| formula | symmetry | system | functional | remark | result |
|---|---|---|---|---|---|
| orthorhombic ZnGeN2 | Pna21 | interstitial N | r²SCAN with HSE06 band edges | - | unpaired electrons (charge +2) 1; unpaired electrons (charge +1) 0.00; unpaired electrons (charge 0) 1; unpaired electrons (charge -1) 0.00 |
| La6MoO12 | R-3 | interstitial Mo | r²SCAN with HSE06 band edges | further charges may be stable | unpaired electrons (charge +6) 0.00; unpaired electrons (charge +5) 1; unpaired electrons (charge +3) 1; unpaired electrons (charge +2) 2 |
| K3NaTh2O6 | C2/c | barium on the potassium site (BaK), Wyck. 8f, x/a = 0.23, y/b = 0.08, z/c = 0.5 | r²SCAN with HSE06 band edges | further charges may be stable | unpaired electrons (charge +1) 0.00; unpaired electrons (charge 0) 1 |
| MgGe2O5 | P-1 | vacant germanium site (VGe), 2i position, fractional coordinates 0.31, 0.68, 0.76 | r²SCAN with HSE06 band edges | further charges may be stable | unpaired electrons (charge +2) 0.00; unpaired electrons (charge +1) 1; unpaired electrons (charge 0) 0.00; unpaired electrons (charge -3) 1; unpaired electrons (charge -4) 0.00 |
| enargite-type Cu3PSe4 | - | zinc on the copper site (ZnCu), Wyckoff position 2a (0, 0.15, 0) | r²SCAN with HSE06 band edges | - | unpaired electrons (charge +1) 0.00; unpaired electrons (charge 0) 1 |
| W2O3(PO4)2 | Pnma | O vacancy, site 4c at 0.33 0.25 0.52 | r²SCAN with HSE06 band edges | further charges may be stable | unpaired electrons (charge +2) 0.00; unpaired electrons (charge +1) 1 |
| BaBi2B4O10 | P21/c | lead on the bismuth site (PbBi), crystallographic site 4e, x/a = 0.27, y/b = 0.65, z/c = 0.63 | r²SCAN with HSE06 band edges | - | unpaired electrons (charge +1) 0.00; unpaired electrons (charge 0) 1; unpaired electrons (charge -1) 0.00 |
| beta-GaSe | - | vacant gallium site (VGa) | r²SCAN+rVV10 with HSE06 band edges | further charges may be stable | unpaired electrons (charge -1) 0.00; unpaired electrons (charge -2) 1; unpaired electrons (charge -3) 0.00 |